{"compound": "ScO(OH)·H2O", "space_group": "P21", "system": "element: O", "method": "r2SCAN, initial state alone", "site-averaged O 1s BE (initial-state approximation) [eV]": 526.46, "largest initial-state O 1s core-level shift between any two sites [eV]": 1.16}